Simulation summary

We ran BEEF-vdW on CoNiSc6 [Pmmm] (remark: doubtful) and found that its magnetic moment per formula unit is 0.10 μB.
We ran DFT (PBE) on P4RuV3 [Cmce] and found that its magnetic moment per formula unit is 0.00 μB.
We ran r2SCAN meta-GGA on AuPd14Sb [Amm2] and found that its magnetic moment per formula unit is 2.55 μB.
When RbN3 [Cmcm] is calculated with r²SCAN+rVV10, the magnetic moment per formula unit is 0.00 μB.
When Ba3CrTi2O9 [C2/m] is calculated with r²SCAN+U, the magnetic moment per formula unit is 0.00 μB.
We ran r2SCAN meta-GGA on CuLi2P [P6_3/mmc] and found that its magnetic moment per formula unit is 0.00 μB.
We ran r2SCAN meta-GGA on CoCrNd2O6 [P2_1/c] (remark: 4f moments left out) and found that its magnetic moment per formula unit is 3.0 μB.
When ditungsten trinitride [C2/m] is calculated with r2SCAN meta-GGA, the magnetic moment per formula unit is 0.00 μB.
We ran r²SCAN+rVV10 on palladium disulfide [P2_1/c] and found that its magnetic moment per formula unit is 0.00 μB.
We ran r2SCAN meta-GGA on AlCo8 [I4/mmm] and found that its magnetic moment per formula unit is 13.73 μB.
When FeZr11Sn4O32 [P1] is calculated with r2SCAN meta-GGA (remark: the magnetic order is undecided), the magnetic moment per formula unit is 4.00 μB.
We ran r2SCAN meta-GGA on FeNi2 [Immm] and found that its magnetic moment per formula unit is 4.22 μB.